Simulation summary

| formula | space group | theory | result |
|---|---|---|---|
| TiZrAsTe | No. 156 | r2SCAN | unit-cell volume 85.40 Å³; number of formula units Z 1 |
| barium zirconium oxide | No. 140 | WC | unit-cell volume (20 atoms) 292.8 Å³ |
| SNF<sub>3</sub> | No. 62 | SevenNet-0+D3(BJ) (machine-learned potential) | unit-cell volume 300.2 Å³; number of atoms in the cell 20; volume per atom 15.01 Å³ |
| potassium auride | No. 187 | PBEsol | unit-cell volume (2 atoms) 71.01 Å³; volume per atom 35.51 Å³ |
| CuBiTe2 | R-3m | PET-OMAD-S (machine-learned potential) | unit-cell volume (hexagonal axes) 306.9 Å³; number of formula units Z 3; volume per atom 25.57 Å³ |
| orthorhombic palladium monogermanide | - | revTPSS | unit-cell volume (Z = 4) 126.0 Å³ |
| intermetallic LaIr<sub>4</sub>In<sub>6</sub> | No. 187 | r2SCAN | unit-cell volume 224.5 Å³; number of atoms in the cell 11 |
| HfAg<sub>4</sub>Te<sub>3</sub>S | No. 8 | HSE06 | unit-cell volume (Z = 2) 524.0 Å³ |